Simulation summary

Formula; Symmetry; Functional; Result
C10H17IO5; P2_1; r2SCAN+rVV10; "mean Bader charge (C) 0.43 e; mean Bader charge (H) 0.08 e; mean Bader charge (O) -1.13 e; mean Bader charge (I) 0.03 e"
La2Au7Al3; P2/m; DFT (r2SCAN); "mean Bader charge (La) 1.68 e; mean Bader charge (Au) -1.09 e; mean Bader charge (Al) 1.43 e"